formula & symmetry & theory & result \\
\hline
Ti$_{3}$AlC$_{2}$ (titanium aluminum carbide 312) & P6$_{3}$/mmc & HISS & unit-cell volume (12 atoms) 148.4 Å³ \\
Sn$_{3}$GeO$_{8}$ & C2/m & PBEsol & unit cell volume 275.4 Å³; number of formula units Z 2 \\